Q: What does r2SCAN+rVV10 give for Mg2Ga2Se5(0001) surface (P-3m1) (top layer Se, then Ga, from the bulk band edges)?
A: The surface ionization potential is 5.3 eV.

Task: estimate the hybrid DFT (HSE06) result for Al2(CN2)3(01-12) surface (R-3c) (top layer N, then C, from the bulk band edges).
Answer: surface ionization potential 7.6 eV